Calculated properties

[r2SCAN meta-GGA] tetragonal InNiPt2 (P4/mmm): field gradient Vzz (Ni) = 2.53 ×10²¹ V/m², field gradient's asymmetry (Ni) = 0.00, quadrupole coupling size (Ni) = 9.92 MHz, highest NQR line (Ni) = 4.96 MHz, field gradient Vzz (In) = -2.59 ×10²¹ V/m², field gradient's asymmetry (In) = 0.00
[r2SCAN meta-GGA] CaPdZn2Ga (Imm2): field gradient Vzz (Ca) = 0.31 ×10²¹ V/m², field gradient's asymmetry (Ca) = 0.55, quadrupole coupling size (Ca) = 0.308 MHz, highest NQR line (Ca) = 0.064 MHz, field gradient Vzz (Pd) = 3.54 ×10²¹ V/m², field gradient's asymmetry (Pd) = 0.20
[r2SCAN meta-GGA] monoclinic Cu5Ni6Sb (P2/m): field gradient Vzz (Sb) = -5.37 ×10²¹ V/m², field gradient's asymmetry (Sb) = 0.15, quadrupole coupling size (Sb) = 70.5 MHz, highest NQR line (Sb) = 21.0 MHz
[r2SCAN+rVV10] C7H7ClCuNO (P21/c): field gradient Vzz (N) = -6.96 ×10²¹ V/m², field gradient's asymmetry (N) = 0.24, quadrupole coupling size (N) = 3.44 MHz, highest NQR line (N) = 2.78 MHz, field gradient Vzz (Cu) = -5.98 ×10²¹ V/m², field gradient's asymmetry (Cu) = 0.46
[r2SCAN+U] tetragonal NiMg30BaO32 (P4/mmm): field gradient Vzz (Ba) = 2.98 ×10²¹ V/m², field gradient's asymmetry (Ba) = 0.00, quadrupole coupling size (Ba) = 17.0 MHz, highest NQR line (Ba) = 8.50 MHz, field gradient Vzz (Ni) = -15.1 ×10²¹ V/m², field gradient's asymmetry (Ni) = 0.00
[r2SCAN+U] monoclinic MoTlK2F6 (P21/c): field gradient Vzz (K) = 1.60 ×10²¹ V/m², field gradient's asymmetry (K) = 0.99, quadrupole coupling size (K) = 2.33 MHz, highest NQR line (K) = 1.34 MHz, field gradient Vzz (Tl) = -6.93 ×10²¹ V/m², field gradient's asymmetry (Tl) = 0.34
[r2SCAN meta-GGA] CdPtSbO6 (P-31c): field gradient Vzz (O) = -10.6 ×10²¹ V/m², field gradient's asymmetry (O) = 0.66, quadrupole coupling size (O) = 6.57 MHz, highest NQR line (O) = 1.84 MHz
[r2SCAN+U] orthorhombic MoVSr2O6 (Cmmm): field gradient Vzz (Sr) = -1.40 ×10²¹ V/m², field gradient's asymmetry (Sr) = 0.67, quadrupole coupling size (Sr) = 10.4 MHz, highest NQR line (Sr) = 1.66 MHz
[r2SCAN+rVV10] Cs3GeCl6 (P21/c): field gradient Vzz (Ge) = 0.57 ×10²¹ V/m², field gradient's asymmetry (Ge) = 0.24, quadrupole coupling size (Ge) = 2.72 MHz, highest NQR line (Ge) = 0.450 MHz
[r2SCAN meta-GGA] monoclinic Am2SrRaO6 (P21/m): field gradient Vzz (Ra) = -8.27 ×10²¹ V/m², field gradient's asymmetry (Ra) = 0.80, field gradient Vzz (Sr) = -7.63 ×10²¹ V/m², field gradient's asymmetry (Sr) = 0.29, quadrupole coupling size (Sr) = 56.3 MHz, highest NQR line (Sr) = 9.32 MHz
[r2SCAN meta-GGA] La2Pd5Pt (Pbam): field gradient Vzz (La) = 1.25 ×10²¹ V/m², field gradient's asymmetry (La) = 0.13, quadrupole coupling size (La) = 6.24 MHz, highest NQR line (La) = 1.33 MHz
[r2SCAN meta-GGA] cubic Fe6Sc12Sb (Im-3): field gradient Vzz (Sc) = -3.16 ×10²¹ V/m², field gradient's asymmetry (Sc) = 0.55, quadrupole coupling size (Sc) = 16.8 MHz, highest NQR line (Sc) = 3.49 MHz, field gradient Vzz (Fe) = -4.34 ×10²¹ V/m², field gradient's asymmetry (Fe) = 0.28